[PBEsol+DMFT] orthorhombic ScTiIr₂ [Cmmm, orthorhombic]: γ_el = 6.092 mJ/(mol K²)
[PBEsol+DMFT] CdRh4Zn2Ge [P4/mmm]: γ_el = 7.216 mJ/(mol K²)
[PBEsol+DMFT] rhombohedral Fe₄Se₃S₃ [R32, rhombohedral]: γ_el = 40.34 mJ/(mol K²)
[PBEsol+DMFT] orthorhombic Co₃Pt₂PdNi₂ [Pmmm, orthorhombic], +2.4% uniaxial strain along [001]: γ_el = 217.68 mJ/(mol K²)
[PBEsol+DMFT] tetragonal SrRu₂GeAs [I4mm, tetragonal]: γ_el = 6.235 mJ/(mol K²)
[PBEsol+DMFT] tetragonal Cu₂NiSiS₄ [I-42m, tetragonal] (remark: not the ground state): γ_el = 28.888 mJ/(mol K²)
[PBEsol+DMFT] Z phase (NbCrN), (1 0 1) slab, 11.1 Å film: γ_el = 6.003 mJ/(mol K²)
[PBEsol+DMFT] tetragonal Pd₂CuGa [P4/mmm, tetragonal]: γ_el = 1.816 mJ/(mol K²)
[PBEsol+DMFT] tetragonal Ba₂TaNbO₆ [P4/mmm, tetragonal], 1 + 1 superlattice: γ_el = 10.24 mJ/(mol K²)
[PBEsol+DMFT] trigonal PtRhNi [P3m1, trigonal]: γ_el = 30.30 mJ/(mol K²)
[PBEsol+DMFT] Co2B [I4/mcm]: γ_el = 32.19 mJ/(mol K²); vs lab value: Sommerfeld coefficient 13.401 mJ/(mol K²)
[PBEsol+DMFT] monoclinic CrAs₂ [C2/m, monoclinic], +1.5% uniaxial strain along [001]: γ_el = 4.449 mJ/(mol K²)
[PBEsol+DMFT] tetragonal BaLaTi₂O₅ [P4/mmm, tetragonal]: γ_el = 12.663 mJ/(mol K²)
[PBEsol+DMFT] antiperovskite Co₃InN: γ_el = 35.215 mJ/(mol K²)
[PBEsol+DMFT] cubic GaNi₂Al [Fm-3m, cubic]: γ_el = 4.152 mJ/(mol K²)
[PBEsol+DMFT] tetragonal Ti₃Au [P4/mmm, tetragonal], +2% biaxial strain in the (001) plane, other dimensions held: γ_el = 13.560 mJ/(mol K²)
[PBEsol+DMFT] orthorhombic Y₂RhAuAl₄ [Amm2, orthorhombic]: γ_el = 7.864 mJ/(mol K²)
[PBEsol+DMFT] tetragonal TaNbC₂ [I4₁/amd, tetragonal]: γ_el = 3.288 mJ/(mol K²)
[PBEsol+DMFT] tetragonal Pt₄Co [I4/m, tetragonal]: γ_el = 63.85 mJ/(mol K²)
[PBEsol+DMFT] tetragonal Ni₂PdZn₃ [P4/mmm, tetragonal]: γ_el = 6.366 mJ/(mol K²)
[PBEsol+DMFT] tetragonal Mo₂Ge [I4/mmm, tetragonal]: γ_el = 5.136 mJ/(mol K²)
[PBEsol+DMFT] tetragonal Cr₅Ir [P4/mmm, tetragonal]: γ_el = 19.686 mJ/(mol K²)
[PBEsol+DMFT] tetragonal CrFe₂Rh [I4/mmm, tetragonal]: γ_el = 25.276 mJ/(mol K²)
[PBEsol+DMFT] orthorhombic TaCo₃ [Fmmm, orthorhombic]: γ_el = 31.812 mJ/(mol K²)
[PBEsol+DMFT] Ru2Ir2Co [Immm]: γ_el = 18.480 mJ/(mol K²)
[PBEsol+DMFT] orthorhombic WTi₂IrO₈ [Cmm2, orthorhombic], -0.75% uniaxial strain along [001]: γ_el = 6.90 mJ/(mol K²)
[PBEsol+DMFT] MoIr3 [Pm-3m]: γ_el = 8.024 mJ/(mol K²)
[PBEsol+DMFT] orthorhombic Mn₃Fe₂Ni₂ [Imm2, orthorhombic], at 20 GPa: γ_el = 36.603 mJ/(mol K²)
[PBEsol+DMFT] CoPd4In3 [P2/m], +0.8% biaxial strain in the (001) plane: γ_el = 72.552 mJ/(mol K²)
[PBEsol+DMFT] Pt4NiCu5 [P4/mmm], on the lattice of Pt4AuCu5: γ_el = 28.41 mJ/(mol K²)
[PBEsol+DMFT] orthorhombic V₂CN [Amm2, orthorhombic]: γ_el = 4.364 mJ/(mol K²)
[PBEsol+DMFT] orthorhombic Co₃Si(1 0 0) surface [Pmmn, orthorhombic], 4.0 Å film: γ_el = 86.68 mJ/(mol K²)